formula & space group & system & method & remark & result \\
\hline
CoGeTe & Pbca & Sb$_\text{Te}$, in the growth environment that most promotes this defect & r2SCAN with HSE06 band edges & - & formation energy at the VBM for charge state 0 0.83 eV; formation energy at the VBM for charge state -1 0.84 eV \\
cubic Dy$_2$O$_3$ & - & Fe$_\text{i}$, in the growth environment that most promotes this defect & r2SCAN with HSE06 band edges & further charges may be stable & formation energy at the VBM for charge state +4 -5.04 eV; formation energy at the VBM for charge state +3 -4.47 eV; formation energy at the VBM for charge state +2 -2.87 eV; formation energy at the VBM for charge state +1 -0.05 eV; formation energy at the VBM for charge state 0 4.56 eV; formation energy at the VBM for charge state -1 9.59 eV \\